Task: estimate the r2SCAN+rVV10 result for orthorhombic NiTeMoO6 (space group P2_12_12) (remark: not the ground state).
Answer: cell volume (18 atoms) 229.5 Å³ and volume per atom 12.75 Å³

Task: estimate the r2SCAN+U result for triclinic CaFe15InSi15O48 (space group P1).
Answer: unit cell volume (80 atoms) 888.8 Å³

Task: estimate the AM05 result for Au5Pb (space group R32).
Answer: cell volume (hexagonal axes) 331.5 Å³ and number of formula units Z 3

Q: What does r2SCAN+rVV10 give for monoclinic Ga7RhO11F2 (space group C2/m)?
A: The conventional cell volume is 892.1 Å³, the number of formula units Z is 4 and the volume per atom is 10.62 Å³.